Simulation summary

crystal; symmetry; case; method; remark; result
Nb2RuGa3; No. 194; -; DFT-r2SCAN; -; "ωp 3.25 eV; rms electron group velocity at EF 2.97 ×10⁵ m/s; ρ0 × λ 15.7 ×10⁻¹⁶ Ω m²; ωp,min 3.14 eV; maximum Drude plasma frequency 3.46 eV; resistivity × MFP along the best axis 14.6 ×10⁻¹⁶ Ω m²"
InSn3Sb(01-15) slab; No. 166; -; r2SCAN+rVV10; -; E_vac − EF 4.32 eV
strontium dialuminate; No. 31; -; DFT-r2SCAN; -; calculated electronic band gap Eg in the nonpolar reference state 4.95 eV
MgBeSe2; No. 8; -; DFT-r2SCAN; signs depend on the cell's orientation; "piezoelectric tensor component e11 0.15 C/m2; piezoelectric tensor component e12 0.03 C/m2; piezoelectric tensor component e13 -0.09 C/m2; piezoelectric tensor component e15 0.03 C/m2; piezoelectric tensor component e24 -0.13 C/m2; piezoelectric tensor component e26 0.02 C/m2"
C4H8Cl2NpO3; C2/c; -; r2SCAN+rVV10; -; "1D u_rms(Np) at 0 K 0.036 Å; 1D u_rms(H) at 0 K 0.149 Å; 1D u_rms(C) at 0 K 0.078 Å; 1D u_rms(O) at 0 K 0.069 Å; 1D u_rms(Cl) at 0 K 0.067 Å"
Ti4Ge2CN; No. 164; -; DFT-r2SCAN; -; "bare intraband plasma frequency ħω_p 4.80 eV; minimum unscreened plasma energy over polarizations 3.47 eV; first (lowest) plasmon energy 17.05 eV; opaque-surface solar absorptance α_sol 44 %; luminous transmittance T_lum for a 10 nm thin film 25 %; width of the energy range where the principal components of Re ε differ in sign 0.00 eV"
spinel Rb2Hg(CN)4; -; -; r2SCAN+rVV10; -; "carbon electric field gradient (EFG) asymmetry parameter 0.00; Vzz at the N nucleus -8.57 ×10²¹ V/m²; nitrogen electric field gradient (EFG) asymmetry parameter 0.00; N quadrupolar coupling magnitude 4.24 MHz; highest nuclear quadrupole resonance frequency of nitrogen 3.18 MHz"
Np2ClF6; No. 71; -; DFT-r2SCAN; -; calculated Eg^SOC 0.00 eV
TaCuZnGa; No. 47; -; DFT-r2SCAN; -; electronic density of states at the Fermi level N(EF) 0.31 per eV per atom
In3NAs2; No. 156; under biaxial strain of -2% in the (10-10) plane; DFT-HSE06; -; average volume per atom 23.4 Å³/atom
FrP2IO8; No. 12; -; DFT-r2SCAN; -; "I quadrupolar coupling magnitude 233 MHz; highest nuclear quadrupole resonance frequency of iodine 69.7 MHz"
crystalline Ru3Ir on top of a-HfO2, with 2 interfacial O atoms per nm²; -; -; DFT-r2SCAN; a learned potential made the glass; "work function of the separated electrode 5.659 eV; work of separation with slabs frozen at the interface geometry 2.012 J m⁻²"
Zr5Ge3N; No. 193; -; DFT-r2SCAN; -; "superconducting pairing gap 0.051 meV; London penetration length 88 nm; coherence length 1000 nm; γ (with electron-phonon mass enhancement) 12 mJ/(K² mol of formula units); total DOS at the Fermi level (both spins) 0.39 per eV per atom; free-carrier plasma frequency 2.6 eV"
C4H10N4O6; No. 14; -; r2SCAN+rVV10 shifted to the HSE06 gap; -; "principal index of refraction at λ = 589 nm with vibration direction 31° from c 1.46; refractive index at 589 nm in a direction 36° from the a axis 1.68; refractive index along the b axis at 589 nm 1.73"
NaLaScSbO6; No. 7; -; DFT-HSE06; -; formation energy from the elements -2.67 eV atom⁻¹
La2Pd2Cu; Immm; -; DFT-r2SCAN; -; "Vzz at the La nucleus -6.07 ×10²¹ V/m²; lanthanum electric field gradient (EFG) asymmetry parameter 0.97; La quadrupolar coupling magnitude 30.2 MHz; highest nuclear quadrupole resonance frequency of lanthanum 5.82 MHz; Vzz at the Pd nucleus 15.7 ×10²¹ V/m²; palladium electric field gradient (EFG) asymmetry parameter 0.27"
In2CrZr2Se6; No. 12; -; r2SCAN+rVV10; -; "energy above the convex hull 59 meV atom⁻¹; cohesive energy Ec 4.43 eV atom⁻¹; density ρ 5.47 g/cm3"
SnS0.375Te0.625; No. 62; disordered solid solution; r2SCAN+rVV10; -; formation energy from the elements -0.34 eV atom⁻¹
Sr2MnO3S; No. 129; -; DFT-r2SCAN; -; density ρ 4.92 g/cm3
barium magnesium carbonate(10-14) slab; No. 166; outermost layer O, subsurface 2 O, from the bulk band edges; DFT-r2SCAN; -; surface ionisation energy 6.16 eV
MgNi6Ge6; P6/mmm; -; DFT-r2SCAN; -; ρλ figure of merit along the worst transport axis 19.8 ×10⁻¹⁶ Ω m²
MgTiRh2; Fm-3m; -; DFT-r2SCAN; -; "mean net atomic charge of Mg from Bader analysis 1.59 e; mean net atomic charge of Ti from Bader analysis 1.51 e; mean net atomic charge of Rh from Bader analysis -1.55 e"
C9H7ClF3NO4S; No. 2; -; DFT-HSE06; -; "calculated smallest valence-to-conduction band separation at the same k-point 3.88 eV; calculated Eg^SOC 3.88 eV"
wolframite-type scandium niobate; No. 13; chromium dopant on a scandium site (Cr(Sc)); r2SCAN with HSE06 band edges; -; "(0/1-) thermodynamic transition level above the valence band edge 4.38 eV; (0/1-) thermodynamic transition level below the conduction band edge 0.74 eV; (1-/2-) thermodynamic transition level above the valence band edge 4.64 eV; (1-/2-) thermodynamic transition level below the conduction band edge 0.49 eV"